Simulation summary

Calculations on amorphous Zn₀.₇₁Ga₀.₁₅W₀.₁₄O₁.₃₅₅ with r²SCAN+rVV10 (remark: a learned potential made the glass) yield a mean Z*_Ga of 2.89 e, a mean Z*_O of -2.02 e, a mean Z*_W of 5.37 e and a mean Z*_Zn of 2.19 e.

Calculations on amorphous SiZrOxNy (Si:Zr = 88:12, O:N = 22:78) with r²SCAN+rVV10 (remark: a learned potential made the glass) yield a mean Z*_N of -2.51 e, a mean Z*_O of -2.13 e, a mean Z*_Si of 3.35 e and a mean Z*_Zr of 4.64 e.

With r²SCAN+rVV10, we obtain for amorphous Ta34Zr30Y20Sc16 oxide (remark: a learned potential made the glass) a mean Z*_O of -2.48 e, a mean Z*_Sc of 3.84 e, a mean Z*_Ta of 5.73 e, a mean Z*_Y of 3.97 e and a mean Z*_Zr of 5.17 e.

With r²SCAN+rVV10, we obtain for amorphous La53Zr40Ge7 oxide (remark: a learned potential made the glass) a mean Z*_Ge of 3.47 e, a mean Z*_La of 4.17 e, a mean Z*_O of -2.55 e and a mean Z*_Zr of 4.95 e.

Calculations on amorphous SiBAlOxNy (Si:B:Al = 62:31:7, O:N = 38:62) with r²SCAN+rVV10 (remark: a learned potential made the glass) yield a mean Z*_Al of 2.81 e, a mean Z*_B of 2.03 e, a mean Z*_N of -2.16 e, a mean Z*_O of -1.86 e and a mean Z*_Si of 3.21 e.

With r²SCAN+rVV10, we obtain for amorphous Ge₀.₁₆Se₀.₇₅S₀.₀₉ (remark: a learned potential made the glass) a mean Z*_Ge of 2.35 e, a mean Z*_S of -0.92 e and a mean Z*_Se of -0.38 e.

With r²SCAN+rVV10, we obtain for amorphous AlHfSiOxNy (Al:Hf:Si = 52:32:16, O:N = 90:10) (remark: a learned potential made the glass) a mean Z*_Al of 2.89 e, a mean Z*_Hf of 4.62 e, a mean Z*_N of -2.41 e, a mean Z*_O of -2.08 e and a mean Z*_Si of 3.37 e.

Calculations on amorphous SiAlOxNy (Si:Al = 82:18, O:N = 77:23) with r²SCAN+rVV10 (remark: a learned potential made the glass) yield a mean Z*_Al of 2.71 e, a mean Z*_N of -2.03 e, a mean Z*_O of -1.73 e and a mean Z*_Si of 3.16 e.

Calculations on amorphous Al84Si16 oxide with r²SCAN+rVV10 (remark: a learned potential made the glass) yield a mean Z*_Al of 2.75 e, a mean Z*_O of -1.78 e and a mean Z*_Si of 3.18 e.

With r²SCAN+rVV10, we obtain for amorphous Si₀.₆₉Al₀.₂Zr₀.₁₁O₁.₉ (remark: a learned potential made the glass) a mean Z*_Al of 2.67 e, a mean Z*_O of -1.73 e, a mean Z*_Si of 3.30 e and a mean Z*_Zr of 4.25 e.

Calculations on amorphous In60Sn40 oxide with r²SCAN+rVV10 (remark: a learned potential made the glass) yield a mean Z*_In of 3.34 e, a mean Z*_O of -2.13 e and a mean Z*_Sn of 4.03 e.

With r²SCAN+rVV10, we obtain for amorphous In₀.₇Sn₀.₂₅Ge₀.₀₅O₁.₆₅ (remark: a learned potential made the glass) a mean Z*_Ge of 3.45 e, a mean Z*_In of 3.29 e, a mean Z*_O of -2.10 e and a mean Z*_Sn of 4.01 e.

With r²SCAN+rVV10, we obtain for amorphous Si₀.₄₅Al₀.₄₂Hf₀.₁₃O₁.₇₉ (remark: a learned potential made the glass) a mean Z*_Al of 2.79 e, a mean Z*_Hf of 4.37 e, a mean Z*_O of -1.80 e and a mean Z*_Si of 3.26 e.

With r²SCAN+rVV10, we obtain for amorphous SiLaAlOxNy (Si:La:Al = 65:30:5, O:N = 81:19) (remark: a learned potential made the glass) a mean Z*_Al of 2.76 e, a mean Z*_La of 3.96 e, a mean Z*_N of -2.31 e, a mean Z*_O of -1.99 e and a mean Z*_Si of 3.21 e.

Calculations on amorphous B₀.₅₃Ca₀.₂Si₀.₁₈Al₀.₀₉O₁.₄₉ with r²SCAN+rVV10 (remark: a learned potential made the glass) yield a mean Z*_Al of 2.77 e, a mean Z*_B of 2.19 e, a mean Z*_Ca of 2.37 e, a mean Z*_O of -1.65 e and a mean Z*_Si of 3.21 e.

With r²SCAN+rVV10, we obtain for amorphous Hf₀.₅₂Al₀.₃₂Zr₀.₁₆O₁.₈₄ (remark: a learned potential made the glass) a mean Z*_Al of 3.02 e, a mean Z*_Hf of 4.85 e, a mean Z*_O of -2.33 e and a mean Z*_Zr of 4.99 e.

Calculations on amorphous Zr₀.₆₂Ba₀.₃₈O₁.₆₂ with r²SCAN+rVV10 (remark: a learned potential made the glass) yield a mean Z*_Ba of 2.76 e, a mean Z*_O of -2.45 e and a mean Z*_Zr of 4.69 e.

With r²SCAN+rVV10, we obtain for amorphous Ge₀.₁₁Se₀.₈₁S₀.₀₈ (remark: a learned potential made the glass) a mean Z*_Ge of 2.34 e, a mean Z*_S of -0.81 e and a mean Z*_Se of -0.24 e.

Calculations on amorphous Al67La33 oxynitride with 38% N with r²SCAN+rVV10 (remark: a learned potential made the glass) yield a mean Z*_Al of 2.57 e, a mean Z*_La of 3.98 e, a mean Z*_N of -2.60 e and a mean Z*_O of -2.30 e.

With r²SCAN+rVV10, we obtain for amorphous Si₀.₅₇Y₀.₂₇Al₀.₁₆O₁.₇₈₅ (remark: a learned potential made the glass) a mean Z*_Al of 2.78 e, a mean Z*_O of -1.81 e, a mean Z*_Si of 3.21 e and a mean Z*_Y of 3.59 e.

Calculations on amorphous In₀.₇Si₀.₂₁Zn₀.₀₉O₁.₅₆ with r²SCAN+rVV10 (remark: a learned potential made the glass) yield a mean Z*_In of 3.25 e, a mean Z*_O of -2.02 e, a mean Z*_Si of 3.24 e and a mean Z*_Zn of 2.15 e.

Calculations on amorphous Zr61Nb39 oxide with r²SCAN+rVV10 (remark: a learned potential made the glass) yield a mean Z*_Nb of 5.84 e, a mean Z*_O of -2.56 e and a mean Z*_Zr of 5.41 e.

With r²SCAN+rVV10, we obtain for amorphous Sn₀.₅₁Ge₀.₂₉W₀.₂O₂.₂ (remark: a learned potential made the glass) a mean Z*_Ge of 3.53 e, a mean Z*_O of -1.93 e, a mean Z*_Sn of 4.14 e and a mean Z*_W of 5.42 e.

Calculations on amorphous In2O3 with r²SCAN+rVV10 (remark: a learned potential made the glass) yield a mean Z*_In of 3.25 e and a mean Z*_O of -2.17 e.

Calculations on amorphous SiCaOxNy (Si:Ca = 76:24, O:N = 48:52) with r²SCAN+rVV10 (remark: a learned potential made the glass) yield a mean Z*_Ca of 2.42 e, a mean Z*_N of -2.27 e, a mean Z*_O of -1.96 e and a mean Z*_Si of 3.13 e.

With r²SCAN+rVV10, we obtain for amorphous SiAlOxNy (Si:Al = 75:25, O:N = 27:73) (remark: a learned potential made the glass) a mean Z*_Al of 2.81 e, a mean Z*_N of -2.35 e, a mean Z*_O of -2.03 e and a mean Z*_Si of 3.22 e.

With r²SCAN+rVV10, we obtain for amorphous Ti₀.₇₉Ta₀.₂₁O₂.₁₀₅ (remark: a learned potential made the glass) a mean Z*_O of -2.68 e, a mean Z*_Ta of 6.54 e and a mean Z*_Ti of 5.37 e.

With r²SCAN+rVV10, we obtain for amorphous SiZrOxNy (Si:Zr = 95:5, O:N = 77:23) (remark: a learned potential made the glass) a mean Z*_N of -2.07 e, a mean Z*_O of -1.76 e, a mean Z*_Si of 3.25 e and a mean Z*_Zr of 4.10 e.

With r²SCAN+rVV10, we obtain for amorphous Al₀.₆₃Sr₀.₂₁K₀.₁₆O₁.₂₃₅ (remark: a learned potential made the glass) a mean Z*_Al of 2.47 e, a mean Z*_K of 1.18 e, a mean Z*_O of -1.82 e and a mean Z*_Sr of 2.37 e.

Calculations on amorphous Si52Al28P20 oxide with r²SCAN+rVV10 (remark: a learned potential made the glass) yield a mean Z*_Al of 2.70 e, a mean Z*_O of -1.58 e, a mean Z*_P of 3.45 e and a mean Z*_Si of 3.17 e.

With r²SCAN+rVV10, we obtain for amorphous Si₀.₄₂Nb₀.₃₂Ge₀.₂₆O₂.₁₆ (remark: a learned potential made the glass; the cells have voids) a mean Z*_Ge of 3.49 e, a mean Z*_Nb of 5.05 e, a mean Z*_O of -1.87 e and a mean Z*_Si of 3.60 e.

Calculations on amorphous Hf₀.₅₇Mg₀.₄₃O₁.₅₇ with r²SCAN+rVV10 (remark: a learned potential made the glass) yield a mean Z*_Hf of 4.75 e, a mean Z*_Mg of 2.13 e and a mean Z*_O of -2.31 e.